* CdZn2S3 (Cmc21): PBEsol formation energy per atom -0.75 eV per atom
* CoBiBa2O5 (Cmc21): r²SCAN+U effective mass of electrons along the crystallographic a axis 43 mₑ, electron effective mass along c 48 mₑ